Simulation summary

AlB2-type NbB2 (P6/mmm, No. 191)
functional: PBEsol+DMFT
largest screened d-shell local moment in the paramagnetic phase: 0.079 μB
largest instantaneous d-shell magnetic moment: 1.678 μB
quasiparticle mass enhancement: 1.062

Al1 Co1 Ti1 V1, film with its surfaces parallel to the (110) planes, about 8 Å thick
functional: PBEsol+DMFT
largest screened d-shell local moment in the paramagnetic phase: 2.748 μB
largest instantaneous d-shell magnetic moment: 3.098 μB

Ir1 O3 Ti1 (R3c, No. 161)
functional: PBEsol+DMFT
largest screened d-shell local moment in the paramagnetic phase: 0.662 μB
largest instantaneous d-shell magnetic moment: 1.362 μB
quasiparticle mass enhancement: 2.109

Co1 Sm1 Y1 (Immm, No. 71)
functional: PBEsol+DMFT
largest screened d-shell local moment in the paramagnetic phase: 0.168 μB
largest instantaneous d-shell magnetic moment: 1.423 μB
quasiparticle mass enhancement: 1.144

F4 Ni1 Sr1 (Cmcm, No. 63), on the lattice of SrHgF4
functional: PBEsol+DMFT
largest screened d-shell local moment in the paramagnetic phase: 1.956 μB
largest instantaneous d-shell magnetic moment: 1.967 μB

β-Mn-type Mo3Al2C, chromium replacing molybdenum, 1 in 12
functional: PBEsol+DMFT
largest screened d-shell local moment in the paramagnetic phase: 1.354 μB
largest instantaneous d-shell magnetic moment: 2.342 μB

Ba2 Ge1 Mn4 Pb3 (Amm2, No. 38)
functional: PBEsol+DMFT
remark: not the ground state
largest screened d-shell local moment in the paramagnetic phase: 3.553 μB
largest instantaneous d-shell magnetic moment: 3.685 μB

Fe1 O1 Sc3 (Pm-3m, No. 221), -1.5% biaxial strain in the (111) plane, other dimensions held
functional: PBEsol+DMFT
largest screened d-shell local moment in the paramagnetic phase: 1.710 μB
largest instantaneous d-shell magnetic moment: 2.333 μB
quasiparticle mass enhancement: 2.993

Co1 Fe2 Ga4 Hf2 Ir4 Ni3 (Fmm2, No. 42)
functional: PBEsol+DMFT
largest screened d-shell local moment in the paramagnetic phase: 2.360 μB
largest instantaneous d-shell magnetic moment: 2.613 μB

Al1 Ni1 (R-3m, No. 166)
functional: PBEsol+DMFT
largest screened d-shell local moment in the paramagnetic phase: 0.043 μB
largest instantaneous d-shell magnetic moment: 0.960 μB
quasiparticle mass enhancement: 1.209

C4 Cr2 Ta1 Zr1 (P2/m, No. 10)
functional: PBEsol+DMFT
remark: not the ground state
largest screened d-shell local moment in the paramagnetic phase: 1.544 μB
largest instantaneous d-shell magnetic moment: 2.378 μB
quasiparticle mass enhancement: 2.975

Au3 Ni1 Pt3 Sn1 (Amm2, No. 38), on the lattice of Pd3Pt3NiSn
functional: PBEsol+DMFT
largest screened d-shell local moment in the paramagnetic phase: 0.784 μB
largest instantaneous d-shell magnetic moment: 1.033 μB

LaRhP (P63/mmc), (11-20) surface, 4.1 Å film
functional: PBEsol+DMFT
largest screened d-shell local moment in the paramagnetic phase: 0.177 μB
largest instantaneous d-shell magnetic moment: 1.192 μB
quasiparticle mass enhancement: 1.126

Mo3 Rh1 (Pm-3n, No. 223)
functional: PBEsol+DMFT
largest screened d-shell local moment in the paramagnetic phase: 0.141 μB
largest instantaneous d-shell magnetic moment: 1.782 μB
quasiparticle mass enhancement: 1.167

CaCuOSe (P4/nmm)
functional: PBEsol+DMFT
largest screened d-shell local moment in the paramagnetic phase: 0.005 μB
largest instantaneous d-shell magnetic moment: 0.170 μB
quasiparticle mass enhancement: 1.000

Al1 Co1 Ru1 W1 (Pmmm, No. 47)
functional: PBEsol+DMFT
largest screened d-shell local moment in the paramagnetic phase: 0.783 μB
largest instantaneous d-shell magnetic moment: 1.538 μB
quasiparticle mass enhancement: 2.014

Ag5 V2 (I4/mmm, No. 139), on the lattice of Ti2Ag5
functional: PBEsol+DMFT
largest screened d-shell local moment in the paramagnetic phase: 0.781 μB
largest instantaneous d-shell magnetic moment: 2.083 μB
quasiparticle mass enhancement: 1.623

Cr1 Cs4 Te4 (I-42m, No. 121)
functional: PBEsol+DMFT
largest screened d-shell local moment in the paramagnetic phase: 2.505 μB
largest instantaneous d-shell magnetic moment: 2.913 μB

Cu1 Fe2 V1 (I-4m2, No. 119), on the lattice of VCuPd2
functional: PBEsol+DMFT
largest screened d-shell local moment in the paramagnetic phase: 2.023 μB
largest instantaneous d-shell magnetic moment: 2.484 μB

In2 Ru1 (P4/mmm, No. 123)
functional: PBEsol+DMFT
largest screened d-shell local moment in the paramagnetic phase: 0.078 μB
largest instantaneous d-shell magnetic moment: 1.453 μB
quasiparticle mass enhancement: 1.137

O6 Pd2 Pt1 Re1 (Cmmm, No. 65)
functional: PBEsol+DMFT
largest screened d-shell local moment in the paramagnetic phase: 0.840 μB
largest instantaneous d-shell magnetic moment: 1.320 μB
quasiparticle mass enhancement: 2.456

Co2 Ni1 Pt2 (Imm2, No. 44)
functional: PBEsol+DMFT
largest screened d-shell local moment in the paramagnetic phase: 1.207 μB
largest instantaneous d-shell magnetic moment: 1.761 μB
quasiparticle mass enhancement: 2.613

pyrolusite (MnO2), +1.5% biaxial strain in the (001) plane, other dimensions held
functional: PBEsol+DMFT
largest screened d-shell local moment in the paramagnetic phase: 2.912 μB
largest instantaneous d-shell magnetic moment: 3.116 μB

Fe2 Ni9 Pb1 (P4/mmm, No. 123)
functional: PBEsol+DMFT
largest screened d-shell local moment in the paramagnetic phase: 2.597 μB
largest instantaneous d-shell magnetic moment: 2.800 μB

MgRuO4 (P2/c), (001) surface, 10.1 Å film
functional: PBEsol+DMFT
largest screened d-shell local moment in the paramagnetic phase: 1.064 μB
largest instantaneous d-shell magnetic moment: 1.889 μB

Ca1 Cr1 F6 (Fm-3m, No. 225)
functional: PBEsol+DMFT
largest screened d-shell local moment in the paramagnetic phase: 1.955 μB
largest instantaneous d-shell magnetic moment: 2.193 μB

Cr1 Mg2 S8 Y3 (R-3m, No. 166), arsenic replacing sulfur (next to 1 Mg and 3 Y), 1 in 16
functional: PBEsol+DMFT
largest screened d-shell local moment in the paramagnetic phase: 3.230 μB
largest instantaneous d-shell magnetic moment: 3.421 μB

Ba2 H1 O3 V1 (Immm, No. 71)
functional: PBEsol+DMFT
largest screened d-shell local moment in the paramagnetic phase: 1.970 μB
largest instantaneous d-shell magnetic moment: 2.215 μB

Cu1 O6 Ta2 (Immm, No. 71), tungsten replacing tantalum, 1 in 8
functional: PBEsol+DMFT
largest screened d-shell local moment in the paramagnetic phase: 0.826 μB
largest instantaneous d-shell magnetic moment: 0.947 μB

Ag2 In1 Ti1 (P2/m, No. 10)
functional: PBEsol+DMFT
largest screened d-shell local moment in the paramagnetic phase: 0.459 μB
largest instantaneous d-shell magnetic moment: 1.753 μB
quasiparticle mass enhancement: 1.353

Ag1 Ti2 (I4/mmm, No. 139)
functional: PBEsol+DMFT
largest screened d-shell local moment in the paramagnetic phase: 0.113 μB
largest instantaneous d-shell magnetic moment: 1.679 μB
quasiparticle mass enhancement: 1.174

Co5 Zr1 (F-43m, No. 216), nickel replacing cobalt (16-fold site), 1 in 20
functional: PBEsol+DMFT
largest screened d-shell local moment in the paramagnetic phase: 1.563 μB
largest instantaneous d-shell magnetic moment: 1.847 μB